At the DFT (LDA) level, WC in P63/mmc, #194 shows a unit-cell volume of 40.92 Å³ and a number of formula units Z of 2. At the r2SCAN+rVV10 level, VCu3P2 in Pmc21, #26 shows a unit cell volume (24 atoms) of 314.6 Å³ and a volume per atom of 13.11 Å³. At the DFT (r2SCAN) level, Ca6TaO8 in Fm-3m shows a cell volume (Z = 4) of 852.6 Å³. At the vdW-DF level, Ga2AlP2As in Cm, #8 shows a volume of the conventional unit cell (12 atoms) of 274.9 Å³ and a volume per atom of 22.91 Å³. According to r2SCAN+D3(BJ), ZrSn2PtSe8 in P2/m, #10 has a cell volume of 305.0 Å³ and a number of formula units Z of 1. At the MACE-MPA-0 (machine-learned potential) level, CaNb2O6 in C2/m shows a cell volume of 258.9 Å³, a number of formula units Z of 2 and a volume per atom of 14.38 Å³. According to DFT (r2SCAN), MgZnO2 in I41/amd, #141 has a conventional cell volume of 152.2 Å³ and a number of atoms in the cell of 16. According to r2SCAN+rVV10, SnGeTeSe in P21/m, #11 has a conventional cell volume of 219.9 Å³ and a number of formula units Z of 2.